Task: estimate the r²SCAN result for the La-Pd-Sn compound La2PdSn3 in Pmm2.
Answer: principal component of the electric field gradient at the palladium site 10.3 ×10²¹ V/m², ηQ(Pd) 0.58, Pd NQCC (absolute value) 165 MHz and highest pure quadrupole resonance frequency of palladium 46.9 MHz